Computed values

## α-PbO2-type CaCl2
r2SCAN results
volume of the unit cell: 333.2 Å³
number of formula units Z: 4

## CsScSe2 in R3m
PET-OMat-S (machine-learned potential) results
volume of the conventional unit cell (hexagonal axes): 357.8 Å³
number of formula units Z: 3

## trigonal ordered Mg0.125Cd0.875O in P3m1, No. 156
SevenNet-0 (machine-learned potential) results
conventional cell volume (16 atoms): 263.0 Å³

## monoclinic Nb2Zr3O10 in C2/m, No. 12
MACE-MPA-0 (machine-learned potential) results
conventional cell volume: 332.3 Å³
number of atoms in the cell: 30
volume per atom: 11.08 Å³

## trigonal Be4SrO5 in P321, No. 150
r2SCAN results
cell volume V (Z = 6): 580.8 Å³
volume per atom: 9.680 Å³

## tetragonal BeMgSi2P4 in I-4, No. 82
PET-OMAD-S (machine-learned potential) results
conventional cell volume (16 atoms): 297.2 Å³
volume per atom: 18.58 Å³

## trigonal Mo2SSe3 in P3m1, No. 156
PET-OMAD-S+D3(BJ) (machine-learned potential) results
conventional cell volume: 108.2 Å³
number of formula units Z: 1

## cubic K3OI in Pm-3m, No. 221
N12 results
unit cell volume: 149.1 Å³
number of formula units Z: 1

## monoclinic TaS4 in P2/m, No. 10
r2SCAN+rVV10 results
unit cell volume (Z = 2): 223.5 Å³

## monoclinic ZrSc in C2/m, No. 12
r2SCAN results
unit-cell volume (8 atoms): 191.0 Å³

## tetragonal Ta2HfN in P4/nmm, No. 129
PBEsol results
conventional cell volume: 118.6 Å³
number of atoms in the cell: 8

## cubic ZrHf3C4 in Pm-3m, No. 221
PBEsol results
cell volume: 98.80 Å³
number of formula units Z: 1

## monoclinic Al4Cu2NiCoPt2 in Cm, No. 8
EAM (force field) results
volume of the conventional unit cell (20 atoms): 293.0 Å³
volume per atom: 14.65 Å³

## TlGaF4 in P4/mbm
PBEsol results
unit-cell volume: 176.8 Å³
number of formula units Z: 2
volume per atom: 14.73 Å³

## monoclinic Ti2O7S in C2/m, No. 12
r2SCAN+rVV10 results
volume of the conventional unit cell (Z = 4): 477.6 Å³
volume per atom: 11.94 Å³

## tetragonal ReRb2CsO4 in I-4, No. 82
PET-OMAD-S (machine-learned potential) results
unit cell volume (Z = 2): 344.0 Å³